Computed values

At the PBE+D3(BJ) level, monoclinic tellurium (space group No. 12) shows a unit cell volume of 63.48 Å³ and a number of atoms in the cell of 2.
At the r²SCAN level, monoclinic Sc4SbSeI4 (space group No. 10) shows a conventional cell volume of 302.1 Å³ and a number of formula units Z of 1.
At the PET-OMat-S (machine-learned potential) level, tetragonal InZn2Hf3 (space group No. 123) shows a cell volume of 115.7 Å³ and a number of formula units Z of 1.
According to r²SCAN, tetragonal CuPdZr (space group No. 107) has a unit cell volume (Z = 2) of 97.80 Å³.
At the r²SCAN level, orthorhombic InSr2Ge3 (space group No. 62) shows a unit cell volume of 651.6 Å³, a number of atoms in the cell of 24 and a volume per atom of 27.15 Å³.
At the r²SCAN level, KUO3 (space group Pm-3m) shows a conventional cell volume (Z = 1) of 79.70 Å³.
At the HSE06 level, tetragonal V8N (space group No. 136) shows a volume of the conventional unit cell (Z = 2) of 218.4 Å³.
At the r²SCAN level, tetrataenite (NiFe) shows a conventional cell volume (2 atoms) of 22.32 Å³ and a volume per atom of 11.16 Å³.